barium neodymium scandium oxide BaNd₂Sc₂O₇ [P4₂/mnm, tetragonal]
functional: r²SCAN
avg. Bader vol. (Ba): 22.7 Å^3
avg. Bader vol. (Nd): 16.9 Å^3
avg. Bader vol. (Sc): 8.1 Å^3
avg. Bader vol. (O): 14.1 Å^3

A15 Ta₃Au [Pm3̄n, cubic]
functional: r²SCAN
avg. Bader vol. (Ta): 16.2 Å^3
avg. Bader vol. (Au): 22.1 Å^3

C11H14BrNO3S [P-1]
functional: r2SCAN+rVV10
avg. Bader vol. (C): 9.5 Å^3
avg. Bader vol. (H): 6.4 Å^3
avg. Bader vol. (O): 17.9 Å^3
avg. Bader vol. (N): 13.0 Å^3
avg. Bader vol. (S): 5.6 Å^3
avg. Bader vol. (Br): 37.1 Å^3

scandium iron germanide Sc₃Fe₂Ge₇ [Cmmm, orthorhombic]
functional: r²SCAN
avg. Bader vol. (Sc): 11.8 Å^3
avg. Bader vol. (Fe): 13.8 Å^3
avg. Bader vol. (Ge): 20.2 Å^3

intermetallic Nb₇Co₆ [R3̄m, rhombohedral]
functional: r²SCAN
avg. Bader vol. (Nb): 15.1 Å^3
avg. Bader vol. (Co): 13.5 Å^3

CrCo2Zn2 [I4/mmm]
functional: r²SCAN
avg. Bader vol. (Cr): 10.0 Å^3
avg. Bader vol. (Co): 12.3 Å^3
avg. Bader vol. (Zn): 12.6 Å^3

lead thorium chloride PbThCl₁₄ [P1, triclinic]
functional: r2SCAN+rVV10
avg. Bader vol. (Pb): 18.9 Å^3
avg. Bader vol. (Th): 19.7 Å^3
avg. Bader vol. (Cl): 29.5 Å^3

TaVRuGa [F-43m]
functional: r²SCAN
avg. Bader vol. (Ta): 15.0 Å^3
avg. Bader vol. (V): 11.2 Å^3
avg. Bader vol. (Ru): 19.4 Å^3
avg. Bader vol. (Ga): 14.0 Å^3

Pd₂AsO₄ [P1̄, triclinic]
functional: r²SCAN
avg. Bader vol. (Pd): 14.5 Å^3
avg. Bader vol. (As): 15.4 Å^3
avg. Bader vol. (O): 11.7 Å^3

samarium manganese gallium sulfide Sm₃MnGaS₇ [P6₃, hexagonal]
functional: r²SCAN
avg. Bader vol. (Sm): 17.7 Å^3
avg. Bader vol. (Mn): 10.8 Å^3
avg. Bader vol. (Ga): 11.6 Å^3
avg. Bader vol. (S): 26.3 Å^3

WPt4Cu [C2/m]
functional: r²SCAN
avg. Bader vol. (W): 12.5 Å^3
avg. Bader vol. (Pt): 16.5 Å^3
avg. Bader vol. (Cu): 10.1 Å^3

C₈H₁₀CuNS [R3, rhombohedral]
functional: r2SCAN+rVV10
avg. Bader vol. (N): 8.9 Å^3
avg. Bader vol. (H): 6.7 Å^3
avg. Bader vol. (Cu): 15.9 Å^3
avg. Bader vol. (C): 10.3 Å^3
avg. Bader vol. (S): 26.6 Å^3

hafnium titanium carbide HfTiC [Pmmn, orthorhombic]
functional: r²SCAN
avg. Bader vol. (Hf): 20.3 Å^3
avg. Bader vol. (Ti): 10.2 Å^3
avg. Bader vol. (C): 14.0 Å^3

MnPdAs6 [C2/m]
functional: r²SCAN
avg. Bader vol. (Mn): 11.6 Å^3
avg. Bader vol. (Pd): 17.8 Å^3
avg. Bader vol. (As): 21.4 Å^3

La3ZrAl8 [R3m]
functional: r²SCAN
avg. Bader vol. (La): 22.9 Å^3
avg. Bader vol. (Zr): 19.4 Å^3
avg. Bader vol. (Al): 20.8 Å^3

intermetallic Pd₄CuAgAu₂ [P4/mmm, tetragonal]
functional: r²SCAN
avg. Bader vol. (Pd): 15.5 Å^3
avg. Bader vol. (Cu): 11.4 Å^3
avg. Bader vol. (Ag): 14.8 Å^3
avg. Bader vol. (Au): 17.6 Å^3